Computed values

Task: estimate the r2SCAN+rVV10 result for ScAg2SbO5 (#139).
Answer: conventional cell volume (Z = 4) 556.9 Å³ and volume per atom 15.47 Å³

Q: What does r2SCANh give for BeGeAs2 (#122)?
A: The unit cell volume (16 atoms) is 314.4 Å³ and the volume per atom is 19.65 Å³.

Q: What does r2SCAN give for Ti9O17 (Cmcm)?
A: The volume of the conventional unit cell (104 atoms) is 1186 Å³.

Q: What does MACE-MPA-0 (machine-learned potential) give for HFeSe2 (Pnnm)?
A: The unit cell volume (8 atoms) is 115.1 Å³.

Q: What does MS-PBEl give for SnNiCo (#216) (remark: not the ground state; doubtful)?
A: The cell volume (Z = 4) is 188.2 Å³.

Task: estimate the r2SCAN result for MgSr5Ba3 (#44).
Answer: unit cell volume 967.1 Å³ and number of formula units Z 2

Q: What does PBEsol give for CrNb2Hf2N5 (#139)?
A: The volume of the unit cell is 210.8 Å³, the number of atoms in the cell is 20 and the volume per atom is 10.54 Å³.

Task: estimate the r2SCAN result for VAlCa2O6 (#9).
Answer: unit cell volume (Z = 8) 830.4 Å³

Task: estimate the r2SCAN+rVV10 result for Ba3P14 (C2).
Answer: cell volume V (Z = 2) 921.4 Å³

Q: What does r2SCAN give for BaZnPtTe3 (Pmn21)?
A: The volume of the unit cell (12 atoms) is 366.2 Å³.

Q: What does r2SCAN give for NaYS2 (sodium yttrium sulfide) (#166)?
A: The cell volume V (hexagonal axes, Z = 3) is 271.8 Å³.

Q: What does MACE-MPA-0 (machine-learned potential) give for Al4Ti3Ru (#123)?
A: The unit-cell volume is 123.5 Å³ and the number of atoms in the cell is 8.